r²SCAN+U+rVV10 run on Mn₃NaBr₈ (C2/m) finished: mean Bader basin volume (Na) = 8.5 Å³, mean Bader basin volume (Mn) = 11.9 Å³, mean Bader basin volume (Br) = 34.8 Å³
DFT-r2SCAN run on Ag₆MgCa₁₂ (Im-3) finished: mean Bader basin volume (Ca) = 20.1 Å³, mean Bader basin volume (Mg) = 87.3 Å³, mean Bader basin volume (Ag) = 45.9 Å³
r²SCAN+rVV10 run on BiY₇Se₅ (Cmcm) finished: mean Bader basin volume (Y) = 18.2 Å³, mean Bader basin volume (Bi) = 44.5 Å³, mean Bader basin volume (Se) = 31.5 Å³
r²SCAN+rVV10 run on C₂₀H₁₅ClN₂O (P-1) finished: mean Bader basin volume (C) = 10.3 Å³, mean Bader basin volume (H) = 5.7 Å³, mean Bader basin volume (O) = 17.5 Å³, mean Bader basin volume (N) = 12.9 Å³, mean Bader basin volume (Cl) = 35.9 Å³